{"compound": "V₄AuC₂S", "space_group": "P6̄m2", "method": "r2SCAN meta-GGA", "remark": "metallic, and in good metals electrons carry most of the heat", "electronic thermal conductivity κe at 300 K estimated using the Wiedemann-Franz law [W m-1 K-1]": 13, "bulk/shear modulus ratio": 2.19, "longitudinal sound velocity [km s⁻¹]": 6.39, "transverse sound velocity [km s⁻¹]": 3.40, "mean acoustic wave velocity [km s⁻¹]": 3.80, "Debye temp. [K]": 497, "amorphous limit of the lattice thermal conductivity [W m-1 K-1]": 1.4}
{"compound": "InAsO₄", "space_group": "Pnma", "method": "r2SCAN meta-GGA", "specific isochoric heat capacity cv at T = 298 K [J g⁻¹ K⁻¹]": 0.430}
{"compound": "Ba₈As₃PBr₄", "space_group": "R3̄m", "method": "r2SCAN+rVV10", "mean atomic volume [Å³ per atom]": 37.8}
{"compound": "Sc₂Hf₂Co₃", "space_group": "R3̄m", "method": "r2SCAN+SOC", "mL(Hf) with spins along the a direction [μ_B]": -0.005}
{"compound": "Ag₂GaBO₄", "space_group": "I4̄", "system": "point defect V_B, host decomposition products as atomic reservoirs", "method": "r2SCAN with HSE06 band edges", "ΔEf(q = -2) with the Fermi energy at the VBM [eV]": 6.58, "ΔEf(q = -3) with the Fermi energy at the VBM [eV]": 9.34}
{"compound": "K₅AuO₂Se", "space_group": "P4/mmm", "method": "evGW0@r2SCAN", "computed band gap Eg [eV]": 3.05}
{"compound": "KV(HPO₃)₂", "space_group": "Cmc2₁", "system": "at a temperature of 300 K", "method": "r2SCAN+U", "3rd-order/2nd-order force ratio in percent for thermal displacements with classical statistics": 15}
{"compound": "MgPb4SSe4", "space_group": "R3m", "method": "PET-OMAD-S (machine-learned potential)", "min. optical phonon freq. at Γ (imag. as negative) [1/cm]": -40.66}
{"compound": "LaSi on Si(110)", "method": "r2SCAN with HSE06 band edges", "n-type barrier height [eV]": 0.512, "p-type barrier height [eV]": 0.607}
{"compound": "Ta3S5", "space_group": "P1", "system": "electrons", "method": "r2SCAN+SOC", "remark": "The undoped crystal's own electrons and holes change the coefficient by 10 μV/K or more up to 10²⁰ per cm³ at 300 K, up to 10²¹ at 600 K and up to 10²¹ at 900 K, and the second set's often at heavier doping and lower temperature too. Those values, of which some even have their sign reversed, hang on the overlap, and on giving electrons and holes the same relaxation time. r2SCAN can close a real gap. HSE06 gives these bands no gap", "thermopower at 600 K for a doping level of 1e+18 cm⁻³ [uV/K]": 22, "thermopower at 600 K for a doping level of 1e+19 cm⁻³ [uV/K]": 18, "thermopower at 600 K for a doping level of 1e+20 cm⁻³ [uV/K]": -18, "thermopower at 600 K for a doping level of 1e+21 cm⁻³ [uV/K]": -59}
{"compound": "film of cubic GaN(110) on BaO₂(001), lattice match 2", "method": "r2SCAN+rVV10", "interface separation energy [J m⁻²]": 0.564, "shortest interatomic distance across the interface [Å]": 1.95, "interfacial dipole energy [eV]": 1.09}
{"compound": "P-3m1 Ba5Nb4O15(0001) on Immm Li2PdO2(011)", "method": "r2SCAN+rVV10", "interface separation energy [J m⁻²]": 1.15, "shortest interatomic distance across the interface [Å]": 2.00, "interfacial dipole energy [eV]": -1.25}